Calculated properties

MgHfV2O6 (space group P1) / r2SCAN+U shifted to the HSE06 gap / refractive index at long wavelengths: 2.09 / electronic permittivity: 4.38 / refractive index at 589 nm: 2.17 / birefringence at long wavelengths: 0.071 / birefringence at 589 nm: 0.085 / Abbe number: 15
Gd3UO4Cl4 (space group Pmm2) / r2SCAN+U / sizes of spin moments (with spin-orbit coupling, Gd): 6.81 μB / sizes of spin moments (with spin-orbit coupling, U): 2.31 μB
rutile SnO2, S-for-O substitution (S_O) / r2SCAN with HSE06 band edges (remark: further charges may be stable) / emission width at 300 K (electron capture at charge +1): 0.53 eV
Cs2ZrO3 (space group Cmcm) / r2SCAN / volume: 21.8 Å³/atom
TbIr4B4 (space group P42/n) / r2SCAN / elastic constant (C11): 306 GPa / elastic constant (C12): 223 GPa / elastic constant (C13): 198 GPa / elastic constant (C33): 417 GPa / elastic constant (C44): 83.4 GPa / elastic constant (C66): 86.2 GPa
Sc2Se3 (space group Fddd), As on Se's site, site 32h at 0.12 0.37 0.21 / r2SCAN with HSE06 band edges (remark: further charges may be stable) / unpaired electrons (charge 0): 1 / unpaired electrons (charge -1): 0.00
YHfAu2Ge2 (space group P-3m1) / AM05 / density of states within about 0.2 eV of the Fermi level: 0.534 states/eV per atom
In4Al2N5P (space group P3m1), O substituting for N (site 5 of 5), 1 in 15 / r2SCAN (remark: doubtful) / substitution energy: -1.97 eV